Calculated properties

1. ordered W0.5Mo0.5, (111) film, thickness: approx. 7 Å: PBEsol+DMFT electronic heat capacity coefficient 1.345 mJ/(mol K²)
2. Ru3Co2Ni in P3m1, (11-20) surface plane, thickness t = 3.9 Å: PBEsol+DMFT electronic heat capacity coefficient 146.52 mJ/(mol K²)
3. TiCo3 in P6_3/mmc: PBEsol+DMFT electronic heat capacity coefficient 22.144 mJ/(mol K²)
4. La2Rh4NiAs3 in P-4m2: PBEsol+DMFT electronic heat capacity coefficient 20.45 mJ/(mol K²)
5. TaVSi6C8 in Pm, +1.5% uniaxial strain along [100]: PBEsol+DMFT electronic heat capacity coefficient 23.47 mJ/(mol K²)
6. NbMoSi2 in Imm2: PBEsol+DMFT electronic heat capacity coefficient 5.608 mJ/(mol K²)
7. FeGaSi in F-43m: PBEsol+DMFT electronic heat capacity coefficient 7.338 mJ/(mol K²)
8. Zr6AlCrO2 in Amm2, at 4 gigapascals: PBEsol+DMFT electronic heat capacity coefficient 18.44 mJ/(mol K²)